Simulation summary

WRu5Si4 (space group P4/mmm); r2SCAN; plasma frequency 5.31 eV; √⟨v_F²⟩ 7.30 ×10⁵ m/s; ρ_0λ product 13.6 ×10⁻¹⁶ Ω m²; minimum plasma frequency 3.51 eV; maximum plasma energy ħω_p 6.01 eV; electrical resistivity times electron mean free path (ρ·λ) for transport along the best axis 10.6 ×10⁻¹⁶ Ω m²
Sc2ZnGa5 (space group No. 55); r2SCAN; plasma frequency 5.60 eV; √⟨v_F²⟩ 8.31 ×10⁵ m/s; ρ_0λ product 14.0 ×10⁻¹⁶ Ω m²; minimum plasma frequency 5.35 eV; maximum plasma energy ħω_p 5.81 eV; electrical resistivity times electron mean free path (ρ·λ) for transport along the best axis 12.6 ×10⁻¹⁶ Ω m²
CaY2Ga9 (space group No. 123); r2SCAN; plasma frequency 6.63 eV; √⟨v_F²⟩ 8.90 ×10⁵ m/s; ρ_0λ product 10.7 ×10⁻¹⁶ Ω m²; minimum plasma frequency 6.63 eV; maximum plasma energy ħω_p 6.64 eV; electrical resistivity times electron mean free path (ρ·λ) for transport along the best axis 10.7 ×10⁻¹⁶ Ω m²
Hf3Pd2Al7 (space group No. 166); r2SCAN; plasma frequency 3.18 eV; √⟨v_F²⟩ 4.84 ×10⁵ m/s; ρ_0λ product 25.8 ×10⁻¹⁶ Ω m²; minimum plasma frequency 3.01 eV; maximum plasma energy ħω_p 3.25 eV; electrical resistivity times electron mean free path (ρ·λ) for transport along the best axis 25.5 ×10⁻¹⁶ Ω m²
La3Ir7Ga2 (space group No. 166); r2SCAN; plasma frequency 1.93 eV; √⟨v_F²⟩ 2.14 ×10⁵ m/s; ρ_0λ product 31.2 ×10⁻¹⁶ Ω m²; minimum plasma frequency 1.89 eV; maximum plasma energy ħω_p 1.95 eV; electrical resistivity times electron mean free path (ρ·λ) for transport along the best axis 31.1 ×10⁻¹⁶ Ω m²
Sr2CaZnN (space group No. 123); r2SCAN+rVV10; plasma frequency 2.35 eV; √⟨v_F²⟩ 3.81 ×10⁵ m/s; ρ_0λ product 36.9 ×10⁻¹⁶ Ω m²; minimum plasma frequency 1.59 eV; maximum plasma energy ħω_p 3.39 eV; electrical resistivity times electron mean free path (ρ·λ) for transport along the best axis 20.8 ×10⁻¹⁶ Ω m²
SrPuI4 (space group No. 12); r2SCAN+rVV10; plasma frequency 0.29 eV; √⟨v_F²⟩ 1.60 ×10⁵ m/s; minimum plasma frequency 0.13 eV; maximum plasma energy ħω_p 0.44 eV; electrical resistivity times electron mean free path (ρ·λ) for transport along the best axis 590 ×10⁻¹⁶ Ω m²; degree of transport spin polarisation 100 %
Pd2Au3Al2 (space group No. 12); r2SCAN; plasma frequency 6.82 eV; √⟨v_F²⟩ 10.4 ×10⁵ m/s; ρ_0λ product 11.2 ×10⁻¹⁶ Ω m²; minimum plasma frequency 6.19 eV; maximum plasma energy ħω_p 7.81 eV; electrical resistivity times electron mean free path (ρ·λ) for transport along the best axis 8.66 ×10⁻¹⁶ Ω m²
Mg4AuBi (space group P4/mmm); r2SCAN; plasma frequency 4.64 eV; √⟨v_F²⟩ 8.00 ×10⁵ m/s; ρ_0λ product 19.2 ×10⁻¹⁶ Ω m²; minimum plasma frequency 4.57 eV; maximum plasma energy ħω_p 4.67 eV; electrical resistivity times electron mean free path (ρ·λ) for transport along the best axis 18.5 ×10⁻¹⁶ Ω m²
V5WMo6 (space group No. 71); r2SCAN; plasma frequency 7.10 eV; √⟨v_F²⟩ 7.29 ×10⁵ m/s; ρ_0λ product 7.46 ×10⁻¹⁶ Ω m²; minimum plasma frequency 6.59 eV; maximum plasma energy ħω_p 7.51 eV; electrical resistivity times electron mean free path (ρ·λ) for transport along the best axis 6.77 ×10⁻¹⁶ Ω m²
ordered CaRhAs0.5P0.5 (space group No. 26); r2SCAN; plasma frequency 2.87 eV; √⟨v_F²⟩ 3.07 ×10⁵ m/s; ρ_0λ product 20.3 ×10⁻¹⁶ Ω m²; minimum plasma frequency 1.78 eV; maximum plasma energy ħω_p 3.81 eV; electrical resistivity times electron mean free path (ρ·λ) for transport along the best axis 12.1 ×10⁻¹⁶ Ω m²
CaZn10Al2 (space group No. 69); r2SCAN; plasma frequency 5.44 eV; √⟨v_F²⟩ 9.06 ×10⁵ m/s; ρ_0λ product 16.4 ×10⁻¹⁶ Ω m²; minimum plasma frequency 4.87 eV; maximum plasma energy ħω_p 6.33 eV; electrical resistivity times electron mean free path (ρ·λ) for transport along the best axis 12.8 ×10⁻¹⁶ Ω m²
Sr2AgZn (space group Amm2); r2SCAN; plasma frequency 3.85 eV; √⟨v_F²⟩ 5.11 ×10⁵ m/s; ρ_0λ product 19.6 ×10⁻¹⁶ Ω m²; minimum plasma frequency 3.15 eV; maximum plasma energy ħω_p 4.53 eV; electrical resistivity times electron mean free path (ρ·λ) for transport along the best axis 15.3 ×10⁻¹⁶ Ω m²
Zr5Al3P (space group P63/mcm); r2SCAN; plasma frequency 2.59 eV; √⟨v_F²⟩ 2.75 ×10⁵ m/s; ρ_0λ product 22.0 ×10⁻¹⁶ Ω m²; minimum plasma frequency 2.03 eV; maximum plasma energy ħω_p 3.45 eV; electrical resistivity times electron mean free path (ρ·λ) for transport along the best axis 12.8 ×10⁻¹⁶ Ω m²
La4ZnGa2 (space group No. 166); r2SCAN; plasma frequency 2.48 eV; √⟨v_F²⟩ 2.74 ×10⁵ m/s; ρ_0λ product 23.3 ×10⁻¹⁶ Ω m²; minimum plasma frequency 2.47 eV; maximum plasma energy ħω_p 2.50 eV; electrical resistivity times electron mean free path (ρ·λ) for transport along the best axis 23.1 ×10⁻¹⁶ Ω m²
TiWMn2 (space group P4/mmm); r2SCAN; plasma frequency 4.15 eV; √⟨v_F²⟩ 5.99 ×10⁵ m/s; ρ_0λ product 18.0 ×10⁻¹⁶ Ω m²; minimum plasma frequency 3.85 eV; maximum plasma energy ħω_p 4.30 eV; electrical resistivity times electron mean free path (ρ·λ) for transport along the best axis 17.2 ×10⁻¹⁶ Ω m²